Calculated properties

Crystal & Space group & Theory & Remark & Result \\
\hline
TlCu4S3 & P4/mmm & DFT-r2SCAN & - & magnetic moment 0.00 μB/formula unit \\
orthorhombic intermetallic CoPdAgIn & Pmmm, no. 47 & v2-sregTM & another spin order may be lower & total spin moment 1.59 μB/formula unit \\